Calculated properties

DFT (r2SCAN) run on Ba₃NaSi₂₃ silicon clathrate finished: avg. Bader vol. (Na) = 9.3 Å^3, avg. Bader vol. (Ba) = 26.5 Å^3, avg. Bader vol. (Si) = 19.8 Å^3
r2SCAN+rVV10 run on Bi₅InLa₂ [#65] finished: avg. Bader vol. (La) = 23.8 Å^3, avg. Bader vol. (In) = 27.3 Å^3, avg. Bader vol. (Bi) = 33.4 Å^3
r2SCAN+rVV10 run on UCa₂Rb₂S₆ [#12] finished: avg. Bader vol. (Rb) = 28.5 Å^3, avg. Bader vol. (Ca) = 13.4 Å^3, avg. Bader vol. (U) = 17.3 Å^3, avg. Bader vol. (S) = 34.2 Å^3
DFT (r2SCAN) run on AgPt₂V [#123] finished: avg. Bader vol. (V) = 9.1 Å^3, avg. Bader vol. (Pt) = 18.3 Å^3, avg. Bader vol. (Ag) = 15.3 Å^3